Computed values

When PtCoSi (F4̄3m) is calculated with TM, the cell volume (12 atoms) is 161.7 Å³ and the volume per atom is 13.48 Å³.